| Formula | Symmetry | Functional | Remark | Result |
|---|---|---|---|---|
| antimony selenide bromide (SbSeBr) | P3m1 | LDA | - | unit cell volume (Z = 1) 84.22 Å³ |
| EuTe | Fm-3m | MACE-MPA-0 (machine-learned potential) | - | cell volume V (Z = 4) 277.9 Å³; volume per atom 34.74 Å³ |
| Gd-Fe compound GdFe2 | F-43m | PET-OMat-S (machine-learned potential) | - | cell volume V 381.6 Å³; number of atoms in the cell 24 |
| Ba5Sb2OSe | P4/mmm | PBEsol | - | unit cell volume (Z = 1) 322.3 Å³; volume per atom 35.81 Å³ |
| Ta-Nb compound Ta5Nb | P2/m | PET-OMAD-S (machine-learned potential) | - | unit cell volume (Z = 1) 105.9 Å³ |
| V-Os-Co compound V6OsCo | Pm-3 | BEEF-vdW | - | unit cell volume 105.6 Å³; number of formula units Z 1 |
| Sc-Zn-Ga compound Sc3Zn2Ga | P-3m1 | BEEF-vdW | - | unit cell volume 113.5 Å³; number of atoms in the cell 6 |
| zirconium nickel arsenide Zr2NiAs2 | P6_3/mmc | r2SCAN | - | unit cell volume 175.1 Å³; number of formula units Z 2; volume per atom 17.51 Å³ |
| B6AlP7 | R3m | PBE | - | volume of the unit cell (hexagonal axes, Z = 3) 537.3 Å³ |
| Ag2RbCsSSe | Amm2 | r2SCAN | - | cell volume 444.7 Å³; number of formula units Z 2 |
| Ta5BSn3 | P6_3/mcm | SevenNet-0 (machine-learned potential) | - | unit cell volume 322.9 Å³; number of atoms in the cell 18 |
| zirconium niobium molybdenum silicide ZrNbMo2Si2 | Pmn2_1 | HSE06 | - | unit cell volume (Z = 2) 191.2 Å³ |
| antimony sulfide bromide (SbSBr) | Pnma | rVV10 | - | unit cell volume 331.2 Å³; number of formula units Z 4; volume per atom 27.60 Å³ |
| Sr2TiOsO6 | Fm-3m | HSE06 | - | unit cell volume (40 atoms) 477.1 Å³ |
| bcc sulphur hexafluoride | Im-3m | r²SCAN+rVV10 | - | unit-cell volume 185.4 Å³; number of atoms in the cell 14; volume per atom 13.24 Å³ |
| SrNa2SbF | P4/mmm | PBEsol | - | unit-cell volume 115.1 Å³; number of atoms in the cell 5 |
| HfTi3N4 | Pm-3m | r²SCAN-L | - | unit-cell volume 81.36 Å³; number of formula units Z 1; volume per atom 10.17 Å³ |
| rubidium potassium technetium oxide Rb2KTcO4 | I-4 | r²SCAN+D3(BJ) | - | unit-cell volume 314.0 Å³; number of formula units Z 2 |
| europium beryllium phosphide EuBe2P2 | P-3m1 | r2SCAN | - | cell volume V 83.15 Å³; number of atoms in the cell 5 |
| tantalum(V) chloride (TaCl5) | C2/m | PBEsol | - | unit cell volume 2136 Å³; number of atoms in the cell 72 |
| Pt2HfSe3Te3 | P3m1 | rev-vdW-DF2 | - | volume of the unit cell (Z = 1) 227.4 Å³; volume per atom 25.27 Å³ |
| Mg3Cd3S2Se4 | P3m1 | SevenNet-0 (machine-learned potential) | - | volume of the conventional unit cell (Z = 1) 326.5 Å³ |
| Cs2NaScH6 | Fm-3m | r2SCAN | - | cell volume (40 atoms) 729.7 Å³ |
| V7Ru | I4/mmm | PBEsol | - | volume of the conventional unit cell 206.2 Å³; number of formula units Z 2 |
| thallium palladium telluride TlPd2Te3 | R-3m | r2SCAN | - | cell volume (hexagonal axes, 36 atoms) 1032 Å³ |
| La2NiIr | Fm-3m | r2SCAN | - | cell volume (Z = 4) 361.1 Å³ |
| HgMg3N2O | P4/mmm | PBE0 | - | cell volume V 82.78 Å³; number of atoms in the cell 7 |
| rutile WO2 | P42/mnm | LDA | - | unit cell volume (Z = 2) 64.48 Å³ |
| KBr | Pm-3m | r²SCAN+D4 | - | cell volume (Z = 1) 61.92 Å³ |
| mercury oxide (HgO) | P6_3mc | LDA | doubtful | volume of the unit cell (4 atoms) 65.03 Å³ |
| C15 Au2Na | - | PET-MAD-S 1.6 (machine-learned potential) | - | unit cell volume 487.0 Å³; number of atoms in the cell 24; volume per atom 20.29 Å³ |
| Mo | Im-3m | PBE | - | conventional cell volume (2 atoms) 31.52 Å³; volume per atom 15.76 Å³ |